- AlGaSb₂ (space group R3m, no. 160), conduction electrons: HSE06 + SOC max. power factor/τ (T = 300 K) 8.1 ×10¹⁰ W/(m K² s), max. power factor/τ (T = 600 K) 31 ×10¹⁰ W/(m K² s), max. power factor/τ (T = 900 K) 65 ×10¹⁰ W/(m K² s)
- NiPb₃Tm₅ (space group P6₃/mcm, no. 193): r²SCAN unscreened free-carrier plasma energy ħω_p 2.45 eV, lowest unscreened intraband plasma energy over electric-field directions 1.92 eV, lowest volume plasmon energy Ep 13.19 eV, absorptance averaged over the solar spectrum in the opaque limit 47 %, visible light transmittance of a 10 nm film 28 %, width of the photon-energy range with hyperbolic dispersion 0.00 eV
- Sc6SbTe2 (space group Pnma): r²SCAN logarithmic volume derivative of the magnetic moment 0.51, B 73.0 GPa
- Nb₂NiSe₅ (space group Cmcm, no. 63): r2SCAN+rVV10 average volume per atom 22 A^3/atom
- F₅HfIn (space group P2₁/c, no. 14): r²SCAN electron effective mass me* along the b direction 0.73 m0, electron mass 3° off the c-axis 3.8 m0, electron mass in a direction 3° away from the perpendicular to the b–c plane 16 m0
- Tl3Cu3Ta2S8 (space group C2), interstitial H: HSE (+1/-1) thermodynamic transition level above the valence band edge 1.62 eV, (+1/-1) thermodynamic transition level below the conduction band edge 1.00 eV
- NiS₁₄Si₂Y₆ (space group P3, no. 143): r²SCAN E_hull 0.0 meV/atom, cohesive energy 5.31 eV per atom, crystallographic density Dx 3.85 g/cc
- V2CSe (space group P63/mmc): r²SCAN maximum ρλ over the transport axes 36.3 ×10⁻¹⁶ Ω m²
- Cu₂O₃Sr (space group Pmmn, no. 59), ε_[001] = -1%, uniaxial: PBEsol+DMFT maximum dynamically screened moment of a d shell in the paramagnetic state 0.790 μ_B, largest equal-time local magnetic moment of any d shell 0.919 μ_B
- F₂Li₄O₂ (space group P6₃/mmc, no. 194): rev-vdW-DF2 crystallographic density Dx 2.44 g/cc, decomposition energy ΔEd (compound minus competing phases) 29 meV/atom
- Ba₄Mg₅Y, (110) thin film, around 12 Å in thickness, indices relative to the ordered structure's axes: HSE calculated bandgap energy 0.0 eV
- InGaZnO4 (space group P2/m), Ga on Zn's site next to a vacancy of Zn, an ordered alloy: r²SCAN lowest calculated energy vs. the NN pair (charge -1, separation 4.61 Å) 0.24 eV, lowest calculated energy vs. the NN pair (charge -1, separation 4.68 Å) 0.17 eV